Ni₇Li₃ (space group C2/m) by GGA-PBEsol => heat of formation 0.06 eV per atom